DFT results

Au1 Pd5 Sc6 in Cmmm, #65; r2SCAN meta-GGA; elastic shear modulus 38.9 GPa; Young's modulus E 105 GPa; Poisson ratio 0.35; mass density 7.62 g/cm3; hydrostatic bulk modulus 120 GPa; universal anisotropy index A^U 0.08
CrTiSbO6 in P42nm; r2SCAN+U; elastic shear modulus 115 GPa; Young's modulus E 294 GPa; Poisson ratio 0.28; mass density 5.47 g/cm3; hydrostatic bulk modulus 221 GPa; universal anisotropy index A^U 1.5
ScIrPtGa in Pmmm; r2SCAN meta-GGA; elastic shear modulus 71.3 GPa; Young's modulus E 190 GPa; Poisson ratio 0.33; mass density 13.5 g/cm3; hydrostatic bulk modulus 191 GPa; universal anisotropy index A^U 0.63
Co1 Hf2 La1 N4 in Cmcm, #63; r2SCAN meta-GGA; elastic shear modulus 116 GPa; Young's modulus E 294 GPa; Poisson ratio 0.26; mass density 10.1 g/cm3; hydrostatic bulk modulus 208 GPa; universal anisotropy index A^U 0.11